crystal, space group, case, method, result, experiment
Cs2AcPaS4, P2/m, -, r2SCAN+rVV10, Pa–S nearest-neighbor distance 2.82 Å; Ac–S nearest-neighbor distance 2.98 Å; Cs–S nearest-neighbor distance 3.44 Å, -
Pt12Si5, P4/n, -, r²SCAN, volume 14.8 Å3/atom, -
InZnF3, Pm-3m, -, vdW-DF-cx, c44 36.15 GPa; ν (Hill average) 0.324; vL (polycrystal) 5.103 km/s; polycrystalline transverse sound velocity 2.603 km/s; ΘD (elastic) 360.6 K, -
TiMnFeGa, F-43m, -, r²SCAN, λ_dip (reflectance) 520 nm; dip reflectivity R_dip 44 %, -
IrRh3, P-6m2, -, v2-sregTM, N(E) within ~0.2 eV of EF 1.540 states/eV per atom; ⟨vF⟩ 3.969 10⁵ m/s, -
Ra4Cu2Sc2O9, Fmmm, -, r2SCAN+U, volume 16.7 Å3/atom, -
Ag3P11, Cm, -3% biaxial strain in the (001) plane, mTASK, calculated Eg (direct) 1.819 eV, -
Y-123, Pmmm, -, RPBE, c33 95.8 GPa; c44 42.2 GPa; c66 74.4 GPa, -
matlockite-type bismuthyl iodide, -, -, r2SCAN+rVV10, calculated lowest direct energy gap with spin–orbit effects 1.55 eV, "smallest direct gap 1.94 eV (298 K, optical absorption)"
RuO2, P42/mnm, -2.25% biaxial strain in the (001) plane, LDA, minimum optical phonon frequency ω_min at the Γ point (imaginary modes negative) 163.0 cm-1, -
P-6m2 NbN(10-10) on P213 CoSi(100), -, -, r2SCAN+rVV10, ideal work of separation 2.02 J m⁻²; closest atomic contact across the interface 1.79 Å; Φ(NbN) − Φ(CoSi) 1.01 eV, -
VWB4, Pmma, 2 + 2 superlattice, PET-MAD-S 1.6 (machine-learned potential), volume 8.2 Å3/atom, -
Cs2CuNbSe4, Fddd, -, r2SCAN+rVV10, calculated density 4.65 g/cm3; formation energy ΔEcp relative to the most competing phases -16 meV atom⁻¹; atomization energy per atom 4.07 eV/atom, -
LiCoCrO4, C2/c, -, r2SCAN+U shifted to the HSE06 gap, 589 nm refractive index for polarization 55° off the c-axis 2.89; refractive index n at 11° from [100] (λ = 589 nm) 3.29; refractive index along the b axis at 589 nm 3.41, -
MgGaSn2, P4/mmm, -, r²SCAN, "absorption cross section per particle volume (C_abs/V) for a small sphere immersed in water, 400 to 700 nm 4.9 μm²/μm³; absorption cross section per particle volume (C_abs/V) for a small sphere immersed in water, 700 to 1350 nm 1.8 μm²/μm³", -
Cd2SbI, I-42d, -, r2SCAN+rVV10, calculated density 5.30 g/cm3; formation energy ΔEcp relative to the most competing phases 48 meV atom⁻¹; atomization energy per atom 1.99 eV/atom, -